When β-Al1.5In0.5O3/β-Al0.75In0.5Ga0.75O3 on β-Al0.75In0.5Ga0.75O3(010) is calculated with a dielectric-dependent hybrid + SOC, the conduction band step from β-Al₁.₅In₀.₅O₃ to β-Al₀.₇₅In₀.₅Ga₀.₇₅O₃ is -0.788 eV, the calculated bandgap of β-Al₁.₅In₀.₅O₃ is 5.982 eV and the calculated bandgap of β-Al₀.₇₅In₀.₅Ga₀.₇₅O₃ is 4.952 eV. When RuCaSb [P4/nmm, #129] is calculated with DFT-r2SCAN, the unscreened free-carrier plasma energy ħω_p is 2.89 eV, the minimum principal-axis bare plasma energy ħω_p,min is 2.19 eV, the lowest plasmon energy is 0.64 eV, the optical transparency window width ΔE above the plasmon is 0.00 eV, the solar absorptance of an opaque sample is 55 % and the T_lum (film thickness 10 nm) is 29 %.